First-principles data

Within r2SCAN+rVV10, Sn3Te2S2 (C2/m) is found to have a total DOS at the Fermi energy calculated with SOC of 0.40 per eV per atom.